trigonal O₆PmSbTi [P3̄1c]; r2SCAN meta-GGA (remark: 4f levels left out); energy above the convex hull 9 meV/atom; ρ 5.78 g/cm3; formation energy with SOC -2.809 eV atom⁻¹
tetragonal NPaS [P4/nmm]; r2SCAN meta-GGA; energy above the convex hull 0.0 meV/atom; cohesive energy of the solid 6.82 eV atom⁻¹; ρ 9.36 g/cm3; formation energy with SOC -2.139 eV atom⁻¹
monoclinic Cl₆CsCuLa [C2]; r2SCAN+rVV10; energy above the convex hull 109 meV/atom; cohesive energy of the solid 3.88 eV atom⁻¹; ρ 3.09 g/cm3
half-Heusler GeIrTa; r2SCAN meta-GGA; energy above the convex hull 0.0 meV/atom; cohesive energy of the solid 7.02 eV atom⁻¹; ρ 13.82 g/cm3; formation energy with SOC -0.707 eV atom⁻¹
monoclinic AsCl₆CuK₂ [C2]; r2SCAN+rVV10; energy above the convex hull 23 meV/atom; cohesive energy of the solid 3.09 eV atom⁻¹; ρ 2.88 g/cm3
tetragonal Bi₃OSr₅ [I4/mcm]; r2SCAN+rVV10; energy above the convex hull 16 meV/atom; cohesive energy of the solid 3.81 eV atom⁻¹; ρ 6.03 g/cm3; formation energy with SOC -1.555 eV atom⁻¹
V4Co5As5 [I-4]; r2SCAN meta-GGA; energy above the convex hull 0.0 meV/atom; cohesive energy of the solid 4.49 eV atom⁻¹; ρ 7.24 g/cm3
monoclinic Cl₄F₂K₂Zr [C2/m]; r2SCAN+rVV10; energy above the convex hull 43 meV/atom; cohesive energy of the solid 4.41 eV atom⁻¹; ρ 2.69 g/cm3
orthorhombic Bi₃BrO₄ [Pnna]; r2SCAN meta-GGA; energy above the convex hull 4 meV/atom; cohesive energy of the solid 3.74 eV atom⁻¹; ρ 8.06 g/cm3; formation energy with SOC -1.133 eV atom⁻¹
monoclinic bismuth orthoniobate [C2]; r2SCAN meta-GGA; energy above the convex hull 105 meV/atom; cohesive energy of the solid 5.55 eV atom⁻¹; ρ 6.55 g/cm3; formation energy with SOC -2.117 eV atom⁻¹ [measured: BiNbO4 (phase not stated): density 7.297 g/cm³ (from XRD lattice parameters)]
rhombohedral AgNp₃S₈Tl₄ [R3̄m]; r2SCAN+rVV10; energy above the convex hull 53 meV/atom; cohesive energy of the solid 4.45 eV atom⁻¹; ρ 7.60 g/cm3; formation energy with SOC -1.146 eV atom⁻¹
hexagonal cadmium(II) telluride [P6₄22]; r2SCAN+rVV10; energy above the convex hull 72 meV/atom; cohesive energy of the solid 2.36 eV atom⁻¹; ρ 6.47 g/cm3; formation energy with SOC -0.438 eV atom⁻¹ [measured: CdTe (F-43m): cohesive energy 94.6 kcal/mol, density 5.85 g/cm³ (polycrystal, hot-pressed); CdTe (zincblende, F-43m): formation enthalpy -0.479 eV/atom]
BS [R3m]; r2SCAN+rVV10; energy above the convex hull 10 meV/atom; cohesive energy of the solid 5.17 eV atom⁻¹; ρ 2.59 g/cm3
triclinic C₁₇H₁₄S [P1̄]; r2SCAN+rVV10; energy above the convex hull 143 meV/atom; cohesive energy of the solid 5.21 eV atom⁻¹; ρ 1.39 g/cm3
orthorhombic vanadium(II) oxide [Pmmn]; r2SCAN+U; energy above the convex hull 0.0 meV/atom; ρ 5.55 g/cm3 [measured: VO (NaCl structure, Fm-3m): density 5.6 g/cm³ (about 15% Schottky vacancies, pyknometry)]
monoclinic Cl₄I₂Tl₂W [C2/m]; r2SCAN+U+rVV10; energy above the convex hull 10 meV/atom; ρ 5.97 g/cm3
K3Pr2PmSe6 [C2/m]; r2SCAN+rVV10 (remark: 4f levels left out); energy above the convex hull 1 meV/atom; ρ 4.59 g/cm3
Fr2Sn(NH2)6 [P-3]; r2SCAN meta-GGA; energy above the convex hull 0.0 meV/atom; ρ 4.33 g/cm3; formation energy with SOC -0.342 eV atom⁻¹
tetragonal KNaCmNbO₅ [P4/nmm]; r2SCAN meta-GGA; energy above the convex hull 0.0 meV/atom; cohesive energy of the solid 5.78 eV atom⁻¹; ρ 5.95 g/cm3; total moment μ_tot 0.00 μB per formula unit; formation energy with SOC -2.839 eV atom⁻¹
monoclinic BeCl₅KSr [C2/c]; r2SCAN+rVV10; energy above the convex hull 77 meV/atom; cohesive energy of the solid 3.94 eV atom⁻¹; ρ 2.28 g/cm3
triclinic CuF₆Os [P1̄]; r2SCAN+U; energy above the convex hull 24 meV/atom; ρ 6.06 g/cm3; formation energy with SOC -1.895 eV atom⁻¹
orthorhombic BiCaCrO₅ [Pbca]; r2SCAN+U; energy above the convex hull 24 meV/atom; ρ 5.42 g/cm3; formation energy with SOC -2.116 eV atom⁻¹
PbGaO(BO3) [Pnma]; r2SCAN meta-GGA; energy above the convex hull 0.0 meV/atom; cohesive energy of the solid 5.41 eV atom⁻¹; ρ 6.79 g/cm3; formation energy with SOC -2.053 eV atom⁻¹
monoclinic CaF₅V [P2₁/c]; r2SCAN+U; energy above the convex hull 0.0 meV/atom; ρ 3.12 g/cm3
monoclinic GaO₈V₃ [Cm]; r2SCAN+U; energy above the convex hull 32 meV/atom; ρ 4.26 g/cm3
triclinic Fe₃O₆Ti [P1]; r2SCAN+U; energy above the convex hull 20 meV/atom
cubic Cl₈Pb₃Ra [Pm3̄m]; r2SCAN+rVV10; energy above the convex hull 44 meV/atom; cohesive energy of the solid 3.59 eV atom⁻¹; ρ 5.27 g/cm3; formation energy with SOC -1.712 eV atom⁻¹
monoclinic N₃Na₂U [C2/m]; r2SCAN meta-GGA; energy above the convex hull 63 meV/atom; cohesive energy of the solid 4.49 eV atom⁻¹; ρ 6.22 g/cm3; formation energy with SOC -0.866 eV atom⁻¹
triclinic Ba₅Mo₂N₇ [P1̄]; r2SCAN meta-GGA; energy above the convex hull 0.0 meV/atom; cohesive energy of the solid 4.99 eV atom⁻¹; ρ 5.68 g/cm3
Cs3Ta2Ni3S8 [C2]; r2SCAN+rVV10; energy above the convex hull 36 meV/atom; cohesive energy of the solid 4.77 eV atom⁻¹; ρ 4.70 g/cm3; formation energy with SOC -1.118 eV atom⁻¹
BaCa6O(PO4)4 [R-3m]; r2SCAN meta-GGA; energy above the convex hull 0.0 meV/atom; cohesive energy of the solid 5.90 eV atom⁻¹; ρ 3.53 g/cm3
La7BiS5 [Cmcm]; r2SCAN+rVV10; energy above the convex hull 38 meV/atom; cohesive energy of the solid 5.73 eV atom⁻¹; ρ 6.17 g/cm3; formation energy with SOC -2.071 eV atom⁻¹